Calculated properties

LDA predicts that AuBr (Cmme) has a cell volume V (8 atoms) of 205.4 Å³. r2SCAN gives cubic AgAuMgTi (F-43m, cubic) a unit cell volume of 274.3 Å³, a number of formula units Z of 4 and a volume per atom of 17.14 Å³. BLYP gives orthorhombic Ca2HgRh2 (Immm, orthorhombic) a conventional cell volume (10 atoms) of 226.7 Å³. PET-OMAD-S (machine-learned potential) predicts that rhombohedral AuPd (R-3m, rhombohedral) has a unit cell volume (hexagonal axes, Z = 3) of 94.15 Å³. r2SCAN gives NaZrReH6 (R3m) a volume of the unit cell (hexagonal axes, Z = 3) of 246.2 Å³ and a volume per atom of 9.120 Å³. optB88-vdW predicts that rhombohedral CuLaPdZn (R3m, rhombohedral) has a unit cell volume (hexagonal axes, Z = 3) of 247.7 Å³. PBEsol predicts that cubic Ba2O6SeZn (Fm-3m, cubic) has a unit cell volume of 503.7 Å³ and a number of atoms in the cell of 40. r²SCAN+rVV10 gives PtPoO4 (P21/c) a unit cell volume of 287.0 Å³ and a number of atoms in the cell of 24. r²SCAN+rVV10 gives CsTi2ICl4 (C2/m) a cell volume V of 464.6 Å³, a number of atoms in the cell of 16 and a volume per atom of 29.04 Å³. HSE06 gives tetragonal CdTe4Zn3 (P-4m2, tetragonal) a unit cell volume (8 atoms) of 244.1 Å³. MACE-MPA-0 (machine-learned potential) gives tetragonal AgAsCaO4 (I-4, tetragonal) a conventional cell volume of 259.0 Å³ and a number of atoms in the cell of 14. r2SCAN gives orthorhombic CSiZr2 (Pmc2_1, orthorhombic) a unit-cell volume of 117.3 Å³, a number of atoms in the cell of 8 and a volume per atom of 14.67 Å³. PBEsol gives tetragonal Cu4NbTaTi2 (P4/mmm, tetragonal) a volume of the unit cell of 114.5 Å³, a number of formula units Z of 1 and a volume per atom of 14.32 Å³. PBE+D3 gives demicheleite-(Cl) (bismuth sulfochloride) a conventional cell volume of 317.6 Å³ and a number of atoms in the cell of 12. PBEsol predicts that monoclinic CdMgO3Zn (Cm, monoclinic) has a cell volume (Z = 2) of 157.8 Å³. r2SCAN gives monoclinic BaGe2HgO6 (P2_1, monoclinic) a conventional cell volume of 345.4 Å³, a number of atoms in the cell of 20 and a volume per atom of 17.27 Å³. PBE predicts that cubic PtY (Pm-3m, cubic) has a cell volume V of 42.88 Å³, a number of formula units Z of 1 and a volume per atom of 21.44 Å³. r2SCAN predicts that Ba4Hf3O10 (I4/mmm) has a conventional cell volume of 525.3 Å³ and a number of atoms in the cell of 34. PBE predicts that trigonal C2Ge2HfSi3 (P3m1, trigonal) has a unit cell volume of 119.8 Å³, a number of formula units Z of 1 and a volume per atom of 14.98 Å³. MACE-MPA-0 (machine-learned potential) gives Li2DyIn (Fm-3m) a cell volume V (Z = 4) of 321.0 Å³ and a volume per atom of 20.06 Å³. r²SCAN-L gives Yb2PdIr3 (R-3m) a unit-cell volume (hexagonal axes) of 320.6 Å³ and a number of formula units Z of 3. PBEsol gives tetragonal Be2CdHgTe4 (I-4, tetragonal) a cell volume (16 atoms) of 438.7 Å³. r²SCAN+rVV10 gives tetragonal Al2MgTe4 (I-42m, tetragonal) a unit cell volume of 447.2 Å³, a number of formula units Z of 2 and a volume per atom of 31.94 Å³. r²SCAN+rVV10 predicts that hexagonal RbTe5Ti3 (P6/mmm, hexagonal) has a unit cell volume (9 atoms) of 261.6 Å³.